{"formula": "Zr2AgCd", "sg": "P4/mmm", "case": "fixed Zr2AgZn cell", "xc": "r2SCAN+SOC", "⟨v_F⟩ [10⁵ m/s]": 3.623}
{"formula": "Au2CuIn", "sg": "P4/mmm", "case": "fixed Ni2CuIn cell", "xc": "LDA", "remark": "doubtful", "⟨v_F⟩ [10⁵ m/s]": 12.52}